DFT results

- tetragonal RuCu₄Au₄ (I4/mmm, tetragonal): PET-OMat-S (machine-learned potential) (remark: doubtful: it relaxed to a cell whose proportions differ from the given one's by over 8%) unit-cell volume (Z = 2) 269.8 Å³
- Li6Au2IBr3 (C2): PBEsol unit-cell volume 488.5 Å³, number of formula units Z 2